Calculated properties

LiAgNpCl6 (space group P-31c) | r2SCAN+rVV10 | unit cell volume: 438.8 Å³ | number of atoms in the cell: 18